Simulation summary

When L21 Co₂FeSi is calculated with DFT (PBEsol), the mean spin polarisation of the phonon-limited current is 95 %, the largest phonon-limited transport spin polarisation along any direction is 95 %, the magnitude of the average transport spin polarization (electron–phonon scattering only) is 95 % and the phonon-limited electrical resistivity at 300 K in the lowest-resistivity direction is 7.02 μΩ·cm.